stannite Cu2HgGeS4 (I-42m) was studied in PET-OMat-S (machine-learned potential), where its volume of the unit cell equals 326.7 Å³ and its number of formula units Z equals 2.
Within PBEsol, Fe7Mn3PdNi3 (P4mm) (remark: doubtful) is found to have a unit cell volume (Z = 1) of 153.1 Å³.
Within HSE06, TiRhAs (F-43m) is found to have a unit cell volume (12 atoms) of 197.5 Å³.
Within r²SCAN, Hf2CoNi3Si4 (C222) is found to have a unit cell volume of 265.9 Å³, a number of formula units Z of 2 and a volume per atom of 13.30 Å³.
Na9Pb4 (Cmcm) was studied in r²SCAN, where its cell volume (Z = 4) equals 1518 Å³ and its volume per atom equals 29.19 Å³.
Within r²SCAN, Ti5In2Sn (I4/mmm) is found to have a cell volume (16 atoms) of 295.1 Å³ and a volume per atom of 18.45 Å³.
NbPt2 (I4/mmm) was studied in rev-vdW-DF2, where its unit cell volume (6 atoms) equals 97.86 Å³.
Within MACE-MPA-0 (machine-learned potential), Hf10MoWCu4 (Cmmm) (remark: doubtful: it relaxed to a cell whose proportions differ from the given one's by over 8%) is found to have a unit-cell volume of 599.6 Å³ and a number of formula units Z of 2.